Simulation summary

Calculations on Ag9AlS6 (P1, #1) with r2SCAN yield a volume of the conventional unit cell of 314.4 Å³ and a number of formula units Z of 1.
With PBE+U, we obtain for NaGdCl4 (P-1, #2) a volume of the conventional unit cell of 324.2 Å³ and a number of formula units Z of 2.
Calculations on SrNb2O5 (Cmmm, #65) with HSE06 yield a volume of the conventional unit cell of 196.1 Å³, a number of formula units Z of 2 and a volume per atom of 12.25 Å³.
With SCAN+rVV10, we obtain for ZrAg5Ga (P4/mmm, #123) a volume of the conventional unit cell (Z = 1) of 129.5 Å³ and a volume per atom of 18.50 Å³.